SnO(001) (P4/nmm)/PbTiO3(210) (P4mm) heterojunction by r2SCAN+rVV10 with HSE06 band edges => valence band lineup (SnO measured from PbTiO3) 1.60 eV, conduction band lineup (SnO measured from PbTiO3) -1.01 eV
ZnSnSb2(110) (I-42d)/InAs(110) (F-43m) heterojunction by r2SCAN+rVV10 with HSE06 band edges (remark: not checked against measurements) => valence band lineup (ZnSnSb2 measured from InAs) 0.59 eV, conduction band lineup (ZnSnSb2 measured from InAs) 0.66 eV
LaN(100) (Fm-3m)/BaSb2O6(10-12) (P-31m) heterojunction by r2SCAN+rVV10 with HSE06 band edges => valence band lineup (LaN measured from BaSb2O6) 3.46 eV, conduction band lineup (LaN measured from BaSb2O6) -0.76 eV
Sr2B2O5(001) (P21/c)/CdF2(110) (Fm-3m) heterojunction by r2SCAN+rVV10 with HSE06 band edges => valence band lineup (Sr2B2O5 measured from CdF2) 2.11 eV, conduction band lineup (Sr2B2O5 measured from CdF2) 3.06 eV
BaF2(110) (Fm-3m)/InP(100) (F-43m) heterojunction, fit 4 by r2SCAN+rVV10 with HSE06 band edges => valence band lineup (BaF2 measured from InP) -4.98 eV, conduction band lineup (BaF2 measured from InP) 2.47 eV
HfO2(110) (Pca21)/VFeSb(110) (F-43m) heterojunction by r2SCAN+rVV10 with HSE06 band edges => valence band lineup (HfO2 measured from VFeSb) -3.40 eV, conduction band lineup (HfO2 measured from VFeSb) 1.20 eV
SiO2(001) (P41212)/ZrO2(110) (Pca21) heterojunction, fit 2 by r2SCAN+rVV10 with HSE06 band edges => valence band lineup (SiO2 measured from ZrO2) 0.0736 eV, conduction band lineup (SiO2 measured from ZrO2) 2.13 eV
Ge2As2Te5(0001) (P-3m1)/TlI(010) (Cmcm) heterojunction by r2SCAN+rVV10 with HSE06 band edges => valence band lineup (Ge2As2Te5 measured from TlI) 0.80 eV